Calculated properties

According to GGA-PBEsol, Heusler AlRu2Nb has a conventional cell volume (Z = 4) of 229.8 Å³ and a volume per atom of 14.36 Å³.